Ga1 Ir1 Nb2 in No. 47 by DFT (r2SCAN) => volume-normalized absorption cross section of a small nanosphere in water (400–700 nm) 10 μm²/μm³, volume-normalized absorption cross section of a small nanosphere in water (700–1350 nm) 5.4 μm²/μm³
Sc5 Se1 Sn3 in No. 193 by DFT (r2SCAN) => volume-normalized absorption cross section of a small nanosphere in water (400–700 nm) 15 μm²/μm³, volume-normalized absorption cross section of a small nanosphere in water (700–1350 nm) 5.2 μm²/μm³
TiIr3Ga2 in P4/mmm by DFT (r2SCAN) => volume-normalized absorption cross section of a small nanosphere in water (400–700 nm) 12 μm²/μm³, volume-normalized absorption cross section of a small nanosphere in water (700–1350 nm) 5.8 μm²/μm³
ordered Hf0.5Ti0.5Si in No. 11 by DFT (r2SCAN) => volume-normalized absorption cross section of a small nanosphere in water (400–700 nm) 14 μm²/μm³, volume-normalized absorption cross section of a small nanosphere in water (700–1350 nm) 5.1 μm²/μm³
YCu3Rh4O12 in Im-3 by r2SCAN+U => volume-normalized absorption cross section of a small nanosphere in water (400–700 nm) 12 μm²/μm³, volume-normalized absorption cross section of a small nanosphere in water (700–1350 nm) 3.2 μm²/μm³
D024 ZrPt3 by DFT (r2SCAN) => volume-normalized absorption cross section of a small nanosphere in water (400–700 nm) 7.0 μm²/μm³, volume-normalized absorption cross section of a small nanosphere in water (700–1350 nm) 2.2 μm²/μm³
A15 V3Au by DFT (r2SCAN) => volume-normalized absorption cross section of a small nanosphere in water (400–700 nm) 12 μm²/μm³, volume-normalized absorption cross section of a small nanosphere in water (700–1350 nm) 3.3 μm²/μm³
Ag1 Al4 Zn7 in No. 164 by DFT (r2SCAN) => volume-normalized absorption cross section of a small nanosphere in water (400–700 nm) 5.4 μm²/μm³, volume-normalized absorption cross section of a small nanosphere in water (700–1350 nm) 1.0 μm²/μm³